Calculated properties

Calculations on orthorhombic La2AlSi3 [Imm2] with phonons alone in r2SCAN, at 300 K yield an electron mean free path at room temperature of 10.0 nm and a ρph(300 K) of 22.55 uOhm cm.
With phonons alone in PBEsol, at 300 K, we obtain for rock-salt LaSe [Fm-3m] an electron mean free path at room temperature of 7.2 nm.